DFT results

With r2SCAN, we obtain for NiCu3 in Cmmm, no. 65 a volume of the conventional unit cell (Z = 2) of 88.96 Å³ and a volume per atom of 11.12 Å³. Calculations on ordered Mg0.5Cd0.5Te in I-42d, no. 122 with PET-OMat-S+D3(BJ) (machine-learned potential) yield a unit cell volume of 541.0 Å³, a number of atoms in the cell of 16 and a volume per atom of 33.81 Å³. With PET-OMat-S (machine-learned potential), we obtain for LiNaAlGaS4 in I-4, no. 82 a unit-cell volume of 353.1 Å³, a number of formula units Z of 2 and a volume per atom of 22.07 Å³. With HSE06, we obtain for KSnSb in P63mc, no. 186 a unit cell volume (Z = 2) of 223.3 Å³ and a volume per atom of 37.21 Å³.